DFT results

- ZnV2O4 (No. 88): r²SCAN+U E_hull 0.0 meV/atom, density 5.16 g/cm3 [measured: ZnV2O4 (spinel, Fd-3m): density 5.17 g/cm³ (X-ray density)]
- Cs2Sr3Br8 (C2/m): r²SCAN+rVV10 E_hull 70 meV/atom, cohesion energy 3.75 eV atom⁻¹, density 3.37 g/cm3
- K4W2OCl10 (No. 139): r²SCAN+U+rVV10 E_hull 0.0 meV/atom, density 3.40 g/cm3
- Rb2As3 (No. 69): r²SCAN+rVV10 E_hull 0.0 meV/atom, cohesion energy 2.71 eV atom⁻¹, density 3.81 g/cm3
- SbS2 (No. 12): r²SCAN+rVV10 E_hull 7 meV/atom, cohesion energy 3.24 eV atom⁻¹, density 4.30 g/cm3, formation enthalpy with spin-orbit coupling -0.250 eV atom⁻¹
- C26H22N4O2 (No. 2): r²SCAN+rVV10 E_hull 203 meV/atom, cohesion energy 5.19 eV atom⁻¹, density 1.41 g/cm3
- ordered CuBr0.5Cl1.5 (No. 12): r²SCAN+U+rVV10 E_hull 8 meV/atom, density 3.93 g/cm3
- CuSc2(P2O7)2 (No. 14): r²SCAN+U E_hull 0.0 meV/atom, density 2.87 g/cm3
- SrGdAgTe2Se (No. 63): r²SCAN+rVV10 E_hull 16 meV/atom, cohesion energy 4.38 eV atom⁻¹, density 6.60 g/cm3, formation enthalpy with spin-orbit coupling -1.518 eV atom⁻¹
- Na3PuSb2Te6 (No. 12): r²SCAN+rVV10 E_hull 5 meV/atom, cohesion energy 3.11 eV atom⁻¹, density 5.78 g/cm3, formation enthalpy with spin-orbit coupling -0.788 eV atom⁻¹
- Tl2MgNpS4 (No. 10): r²SCAN+rVV10 E_hull 31 meV/atom, cohesion energy 4.25 eV atom⁻¹, density 6.76 g/cm3, formation enthalpy with spin-orbit coupling -1.240 eV atom⁻¹
- Ba2CrO5 (No. 12): r2SCAN meta-GGA E_hull 8 meV/atom, cohesion energy 5.34 eV atom⁻¹, density 4.65 g/cm3
- La7BiS5 (No. 63): r²SCAN+rVV10 E_hull 38 meV/atom, cohesion energy 5.73 eV atom⁻¹, density 6.17 g/cm3, formation enthalpy with spin-orbit coupling -2.071 eV atom⁻¹
- C2H3N3O4SZn (No. 2): r²SCAN+rVV10 E_hull 162 meV/atom, cohesion energy 4.51 eV atom⁻¹, density 2.62 g/cm3
- Y2MgGeO6 (No. 148): r2SCAN meta-GGA E_hull 52 meV/atom, cohesion energy 6.18 eV atom⁻¹, density 5.63 g/cm3
- EuAl2Te4 (No. 125): r²SCAN+rVV10 E_hull 0.0 meV/atom, cohesion energy 3.81 eV atom⁻¹, density 5.29 g/cm3, formation enthalpy with spin-orbit coupling -0.954 eV atom⁻¹